Calculated properties

formula & space group & theory & cell volume V [Å³] & number of atoms in the cell \\
\hline
NaHgAs & #63 & r2SCAN+rVV10 & 309.0 & 12 \\